{"formula": "alpha-gallium sesquioxide", "case": "under uniaxial strain of +2% in the [0001] direction", "xc": "GFN1-xTB (tight binding)", "elastic strain energy [meV/atom]": 2.309, "uniaxial stress σ (positive in tension) [GPa]": 3.549}
{"formula": "ordered Mg0.5Zn0.5O", "sg": "R-3m", "case": "under uniaxial strain of -0.8% in the [1-100] direction", "xc": "rigid-ion Morse (force field)", "elastic strain energy [meV/atom]": 0.511, "uniaxial stress σ (positive in tension) [GPa]": -2.208}
{"formula": "MoCaBa2O6", "sg": "Fm-3m", "case": "+1.5% (001) biaxial strain", "xc": "PET-OMat-S (machine-learned potential)", "elastic strain energy [meV/atom]": 4.736, "average in-plane stress (tensile positive) [GPa]": 3.204}
{"formula": "CaO (burnt lime)", "case": "under uniaxial strain of -0.8% in the [111] direction", "xc": "PET-MAD-S 1.6+D3(BJ) (machine-learned potential)", "elastic strain energy [meV/atom]": 0.536, "uniaxial stress σ (positive in tension) [GPa]": -1.513}
{"formula": "wurtzite carborundum", "case": "+2.4% [0001] uniaxial strain, lateral dimensions fixed", "xc": "revPBE", "elastic strain energy [meV/atom]": 9.516, "uniaxial stress σ (positive in tension) [GPa]": 11.74}
{"formula": "ordered ZnS0.5Te0.5", "sg": "P-4m2", "case": "-1.5% (001) biaxial strain", "xc": "MACE-MPA-0 (machine-learned potential)", "elastic strain energy [meV/atom]": 2.294, "average in-plane stress (tensile positive) [GPa]": -0.989}
{"formula": "CdBeSSe", "sg": "P3m1", "case": "(0001) biaxial strain, ε_∥ = -2.25%, ε_⊥ = 0", "xc": "MACE-MPA-0 (machine-learned potential)", "elastic strain energy [meV/atom]": 7.685, "average in-plane stress (tensile positive) [GPa]": -2.641}
{"formula": "antifluorite dimagnesium silicide", "case": "+2.4% [111] uniaxial strain, lateral dimensions fixed", "xc": "PET-OMat-S (machine-learned potential)", "elastic strain energy [meV/atom]": 4.387, "uniaxial stress σ (positive in tension) [GPa]": 2.521}
{"formula": "ZnO", "sg": "F-43m", "case": "+3% biaxial strain in the (111) plane", "xc": "Tersoff (force field)", "elastic strain energy [meV/atom]": 14.58, "average in-plane stress (tensile positive) [GPa]": 6.502}
{"formula": "ordered Si0.5Sn0.5", "sg": "P6_3mc", "case": "+0.75% (0001) biaxial strain", "xc": "LDA", "elastic strain energy [meV/atom]": 1.474, "average in-plane stress (tensile positive) [GPa]": 1.188}
{"formula": "CdCl2-type cadmium dibromide", "case": "+1.2% (0001) biaxial strain", "xc": "rev-vdW-DF2", "elastic strain energy [meV/atom]": 1.196, "average in-plane stress (tensile positive) [GPa]": 0.665}
{"formula": "AlSb", "sg": "F-43m", "case": "-1.5% uniaxial strain along [001]", "xc": "GGA-PBE", "elastic strain energy [meV/atom]": 1.185, "uniaxial stress σ (positive in tension) [GPa]": -0.819}
{"formula": "Co3Pt2PdO6", "sg": "C2/m", "case": "(001) biaxial strain, ε_∥ = +2.4%, ε_⊥ = 0", "xc": "PET-OMat-S (machine-learned potential)", "elastic strain energy [meV/atom]": 13.71, "average in-plane stress (tensile positive) [GPa]": 8.245}
{"formula": "NbLaBa2O6", "sg": "C2/m", "case": "-1.5% (010) biaxial strain", "xc": "r²SCAN", "elastic strain energy [meV/atom]": 5.771, "average in-plane stress (tensile positive) [GPa]": -3.702}
{"formula": "ordered ZnS0.5Se0.5", "sg": "P3m1", "case": "(0001) biaxial strain, ε_∥ = -1.5%, ε_⊥ = 0", "xc": "MACE-MPA-0 (machine-learned potential)", "elastic strain energy [meV/atom]": 4.853, "average in-plane stress (tensile positive) [GPa]": -2.442}
{"formula": "LiZnP (lithium zinc phosphide)", "sg": "F-43m", "case": "under uniaxial strain of -1.5% in the [001] direction", "xc": "LDA", "elastic strain energy [meV/atom]": 1.303, "uniaxial stress σ (positive in tension) [GPa]": -1.921}
{"formula": "B1 calcium monotelluride", "case": "-1% (111) biaxial strain", "xc": "vdW-DF", "elastic strain energy [meV/atom]": 1.240, "average in-plane stress (tensile positive) [GPa]": -0.635}
{"formula": "perovskite potassium trifluoromagnesate", "case": "(001) biaxial strain, ε_∥ = +2.4%, ε_⊥ = 0", "xc": "PET-OMAD-S (machine-learned potential)", "elastic strain energy [meV/atom]": 7.463, "average in-plane stress (tensile positive) [GPa]": 3.676}
{"formula": "ordered Sn0.2Ge0.1Si0.7", "sg": "Imm2", "case": "strained +4.5% in shear between [001] and [100]", "xc": "MS2", "elastic strain energy [meV/atom]": 9.065, "shear stress τ [GPa]": 2.826}
{"formula": "hexagonal LiO", "sg": "P63/mmc", "case": "+0.5% uniaxial strain along [11-20]", "xc": "GGA-PBEsol", "elastic strain energy [meV/atom]": 0.020, "uniaxial stress σ (positive in tension) [GPa]": 0.762}
{"formula": "ZrSSe", "sg": "C2/m", "case": "under uniaxial strain of -0.75% in the [010] direction", "xc": "GFN1-xTB (tight binding)", "remark": "doubtful: it relaxed to a cell whose proportions differ from the given one's by over 8%", "elastic strain energy [meV/atom]": 0.276, "uniaxial stress σ (positive in tension) [GPa]": -0.511}
{"formula": "fcc calcium metal", "case": "+2% (111) biaxial strain", "xc": "PET-OMat-S (machine-learned potential)", "elastic strain energy [meV/atom]": 4.011, "average in-plane stress (tensile positive) [GPa]": 0.732}
{"formula": "rhombohedral barium metatitanate", "case": "under uniaxial strain of -1% in the [0001] direction", "xc": "vdW-DF-cx", "elastic strain energy [meV/atom]": 1.000, "uniaxial stress σ (positive in tension) [GPa]": -2.575}
{"formula": "tetragonal germanium(IV) oxide", "case": "(001) biaxial strain, ε_∥ = +1.5%, ε_⊥ = 0", "xc": "rigid-ion Morse (force field)", "elastic strain energy [meV/atom]": 7.653, "average in-plane stress (tensile positive) [GPa]": 8.271}